crystal	space group	theory	result
In2N	P6_3mc	PET-OMat-S (machine-learned potential)	unit cell volume (Z = 2) 108.9 Å³; volume per atom 18.15 Å³
NaNbSe3	R3c	MACE-MPA-0+D3(BJ) (machine-learned potential)	unit cell volume (hexagonal axes) 719.0 Å³; number of atoms in the cell 30; volume per atom 23.97 Å³